In2GaAl2N5 (I-4m2) by PBEsol -> m_e* 0.14 m0
BaCu2GeSe4 (I222) by r2SCAN+rVV10 -> m_e* 0.38 m0
Ca5MgS6 (C2/m) by r2SCAN (remark: doubtful) -> m_e* 0.43 m0
RbZnIF2 (Cmcm) by r2SCAN+rVV10 -> m_e* 0.48 m0
KInCl3 (R-3) by PBEsol -> m_e* 0.54 m0
C13H13BrN2O3 (P-1) by r2SCAN+rVV10 -> m_e* 6.60 m0
H2Si2O3 (R-3) by r2SCAN+rVV10 -> m_e* 1.40 m0
LiCuSc2Te4 (I-42m) by HSE12 -> m_e* 1.04 m0
POF (P21), +1.2% [001] uniaxial strain by SG4 -> m_e* 1.42 m0
RbK2PrV2O8 (P-3m1) by r2SCAN -> m_e* 1.60 m0
MgAl2Se2S2 (P-4) by HSE06 -> m_e* 0.62 m0
Cs3Ag3As2 (R-3m) by r2SCAN+rVV10 -> m_e* 0.43 m0
GaSF (Pnnm) by r2SCAN+rVV10 -> m_e* 0.36 m0
BaAgAuF12 (Pmm2) by r2SCAN+D3(BJ) -> m_e* 1.21 m0
YAgSe2 (C2/m), under biaxial strain of +3% in the (100) plane by PBEsol (remark: doubtful) -> m_e* 0.19 m0
Na2Sc2ThTe6 (C2/m) by r2SCAN+rVV10 -> m_e* 0.68 m0
Pb4Zr3TiO12 (P4/mmm), under 2 GPa by PBEsol -> m_e* 0.77 m0
Rb3Ho2TmO6 (C2/m) by r2SCAN -> m_e* 0.57 m0
Rb3Sc(PO4)2 (P-3m1) by r2SCAN -> m_e* 1.90 m0
Ag2CdGeS2Se2 (Fmm2) by r2SCAN -> m_e* 0.10 m0
MoW3Te8 (Imm2) by LAK (remark: doubtful) -> m_e* 0.48 m0
C10H8BrN (P21/c) by r2SCAN+rVV10 -> m_e* 2.40 m0
KCuSeBr6 (C2) by r2SCAN+rVV10 -> m_e* 2.30 m0
NaCuMnTe2 (P3m1) by r2SCAN+rVV10 -> m_e* 2.00 m0